Computed values

Crystal  Symmetry  Theory  Result
Pt3Rh3V2  P-6m2, #187  r2SCAN  interband contribution to ε2 at 3 eV 24; interband contribution to ε2 at 5 eV 7.0
Co4YSi  P-6m2, #187  r2SCAN  interband contribution to ε2 at 0.5 eV 68; interband contribution to ε2 at 0.75 eV 49; interband contribution to ε2 at 1 eV 40; interband contribution to ε2 at 1.25 eV 40; interband contribution to ε2 at 1.5 eV 28; interband contribution to ε2 at 2 eV 22
Pt3NiLa2Sb4  P-4m2, #115  r2SCAN  interband contribution to ε2 at 3 eV 12; interband contribution to ε2 at 5 eV 8.2
Al2Au6Ag  C2/m, #12  r2SCAN  interband contribution to ε2 at 0.5 eV 90; interband contribution to ε2 at 0.75 eV 71; interband contribution to ε2 at 1 eV 55; interband contribution to ε2 at 1.25 eV 40; interband contribution to ε2 at 1.5 eV 27; interband contribution to ε2 at 2 eV 14
Sn3In4MgBa2  P-4m2, #115  r2SCAN  interband contribution to ε2 at 0.5 eV 40; interband contribution to ε2 at 0.75 eV 34; interband contribution to ε2 at 1 eV 32; interband contribution to ε2 at 1.25 eV 33; interband contribution to ε2 at 1.5 eV 30; interband contribution to ε2 at 2 eV 23
InY6As2Se3  C2/m, #12  r²SCAN+rVV10  interband contribution to ε2 at 0.5 eV 25; interband contribution to ε2 at 0.75 eV 15; interband contribution to ε2 at 1 eV 14; interband contribution to ε2 at 1.25 eV 13; interband contribution to ε2 at 1.5 eV 9.9; interband contribution to ε2 at 2 eV 6.8
InZn3Ag4  Immm, #71  r2SCAN  interband contribution to ε2 at 3 eV 7.4; interband contribution to ε2 at 5 eV 2.9
Cu2ZrLa  P4/mmm, #123  r2SCAN  interband contribution to ε2 at 3 eV 13; interband contribution to ε2 at 5 eV 7.6
TaGdSi  P4/nmm, #129  r2SCAN  interband contribution to ε2 at 0.5 eV 15; interband contribution to ε2 at 0.75 eV 20; interband contribution to ε2 at 1 eV 18; interband contribution to ε2 at 1.25 eV 15; interband contribution to ε2 at 1.5 eV 17; interband contribution to ε2 at 2 eV 19
Ag5Pd6As  Immm, #71  r2SCAN  interband contribution to ε2 at 0.5 eV 71; interband contribution to ε2 at 0.75 eV 53; interband contribution to ε2 at 1 eV 36; interband contribution to ε2 at 1.25 eV 29; interband contribution to ε2 at 1.5 eV 22; interband contribution to ε2 at 2 eV 16
TiSc5N6  C2/m, #12  r2SCAN  interband contribution to ε2 at 3 eV 6.4; interband contribution to ε2 at 5 eV 7.4
Ga6ZnSc  Cmmm, #65  r2SCAN  interband contribution to ε2 at 3 eV 15; interband contribution to ε2 at 5 eV 4.8
Sr3Mg4In4  Immm  r2SCAN  interband contribution to ε2 at 3 eV 8.5; interband contribution to ε2 at 5 eV 3.4
SrMgPtZn2  Imm2  r2SCAN  interband contribution to ε2 at 3 eV 6.4; interband contribution to ε2 at 5 eV 3.4
Ga4Cu6Ca  P-6m2, #187  r2SCAN  interband contribution to ε2 at 0.5 eV 105; interband contribution to ε2 at 0.75 eV 67; interband contribution to ε2 at 1 eV 43; interband contribution to ε2 at 1.25 eV 27; interband contribution to ε2 at 1.5 eV 18; interband contribution to ε2 at 2 eV 13
AmOBr  P4/nmm, #129  r2SCAN  interband contribution to ε2 at 3 eV 0.52; interband contribution to ε2 at 5 eV 1.8
Au2Ni4Ge7  C2/m, #12  r2SCAN  interband contribution to ε2 at 3 eV 16; interband contribution to ε2 at 5 eV 8.9
RuNiSi  Pnma, #62  r2SCAN  interband contribution to ε2 at 0.5 eV 73; interband contribution to ε2 at 0.75 eV 40; interband contribution to ε2 at 1 eV 33; interband contribution to ε2 at 1.25 eV 27; interband contribution to ε2 at 1.5 eV 24; interband contribution to ε2 at 2 eV 19
Al4ZnZr  Cmmm, #65  r2SCAN  interband contribution to ε2 at 0.5 eV 52; interband contribution to ε2 at 0.75 eV 42; interband contribution to ε2 at 1 eV 40; interband contribution to ε2 at 1.25 eV 40; interband contribution to ε2 at 1.5 eV 45; interband contribution to ε2 at 2 eV 40
IrTa3Zr2  P63/mmc, #194  r2SCAN  interband contribution to ε2 at 3 eV 14; interband contribution to ε2 at 5 eV 11
SnIr  P6/mmm, #191  r2SCAN  interband contribution to ε2 at 0.5 eV 8.4; interband contribution to ε2 at 0.75 eV 9.7; interband contribution to ε2 at 1 eV 9.2; interband contribution to ε2 at 1.25 eV 8.7; interband contribution to ε2 at 1.5 eV 7.5; interband contribution to ε2 at 2 eV 11
Mo6SrTe8  R-3, #148  r²SCAN+rVV10  interband contribution to ε2 at 3 eV 16; interband contribution to ε2 at 5 eV 10
CuAg2Au8  C2/m  r2SCAN  interband contribution to ε2 at 3 eV 6.6; interband contribution to ε2 at 5 eV 4.5
Ga2Fe2CaC  P4/mmm, #123  r2SCAN  interband contribution to ε2 at 3 eV 13; interband contribution to ε2 at 5 eV 8.2
Ti8GaN4  I4/m, #87  r2SCAN  interband contribution to ε2 at 0.5 eV 50; interband contribution to ε2 at 0.75 eV 42; interband contribution to ε2 at 1 eV 43; interband contribution to ε2 at 1.25 eV 31; interband contribution to ε2 at 1.5 eV 24; interband contribution to ε2 at 2 eV 18
Hf4C2N  C2/m, #12  r2SCAN  interband contribution to ε2 at 0.5 eV 31; interband contribution to ε2 at 0.75 eV 28; interband contribution to ε2 at 1 eV 21; interband contribution to ε2 at 1.25 eV 19; interband contribution to ε2 at 1.5 eV 17; interband contribution to ε2 at 2 eV 11
IrTaLa  P4/nmm, #129  r2SCAN  interband contribution to ε2 at 0.5 eV 33; interband contribution to ε2 at 0.75 eV 19; interband contribution to ε2 at 1 eV 15; interband contribution to ε2 at 1.25 eV 21; interband contribution to ε2 at 1.5 eV 23; interband contribution to ε2 at 2 eV 17
Ag2La2Si3  Cmcm, #63  r2SCAN  interband contribution to ε2 at 3 eV 15; interband contribution to ε2 at 5 eV 8.5
W5V4Nb  P4/mmm, #123  r2SCAN  interband contribution to ε2 at 0.5 eV 46; interband contribution to ε2 at 0.75 eV 29; interband contribution to ε2 at 1 eV 27; interband contribution to ε2 at 1.25 eV 26; interband contribution to ε2 at 1.5 eV 26; interband contribution to ε2 at 2 eV 24
AuAg3La  I4mm, #107  r2SCAN  interband contribution to ε2 at 3 eV 6.0; interband contribution to ε2 at 5 eV 7.4
AlCu  I41/amd, #141  r2SCAN  interband contribution to ε2 at 0.5 eV 18; interband contribution to ε2 at 0.75 eV 36; interband contribution to ε2 at 1 eV 61; interband contribution to ε2 at 1.25 eV 51; interband contribution to ε2 at 1.5 eV 31; interband contribution to ε2 at 2 eV 14
SnRhRuMg  F-43m, #216  r2SCAN  interband contribution to ε2 at 0.5 eV 21; interband contribution to ε2 at 0.75 eV 11; interband contribution to ε2 at 1 eV 8.6; interband contribution to ε2 at 1.25 eV 8.9; interband contribution to ε2 at 1.5 eV 13; interband contribution to ε2 at 2 eV 16